Computed values

According to r2SCAN meta-GGA, Al₄CoMn₈Ni₃ (P-43m) (remark: doubtful: the cells may be in different spin or electronic states, so their differences needn't come from the stated change) has a magnetic moment of 28.99 μB/formula unit. At the r2SCAN meta-GGA level, CrO₃Rb₂ (Cmce) shows a net magnetic moment of 0.00 μB per formula unit. At the r²SCAN+U level, MnSnO3 (R-3c) shows a total magnetic moment of 0.00 μB per formula unit. According to r2SCAN meta-GGA, STe₃Zn₄ (Pmn2₁) has a net magnetic moment of 0.00 μB per formula unit. According to optB86b-vdW, Co₂FeIr₆ (P-31m) (remark: not the ground state) has a magnetic moment of 5.51 μB/formula unit. At the DFT-LDA level, Mg₃NiPt₂Sn₃ (I-4m2) shows a total spin moment of 0.00 μB/formula unit. At the vdW-DF3-opt2 level, MnNb₈S₈Ta₇ (P4mm) (remark: the magnetic order is undecided) shows a net magnetic moment of 1.74 μB per formula unit. At the r2SCAN meta-GGA level, Al₅LiTi₂ (P4/mmm) shows a net moment of 0.00 μB/formula unit. At the r²SCAN+rVV10 level, AsClMn₂ (P3m1) (remark: not the ground state) shows a magnetic moment of 9.52 μB per formula unit. At the r2SCAN meta-GGA level, Al₂CuFe (Fm-3m) shows a total magnetic moment per formula unit of 0.00 μB. At the r2SCAN meta-GGA level, NiSi₂WZr₂ (P-62m) shows a total magnetic moment per formula unit of 0.00 μB. According to r²SCAN+rVV10, K3Na3As2 (P21/m) has a magnetic moment per formula unit of 0.00 μB.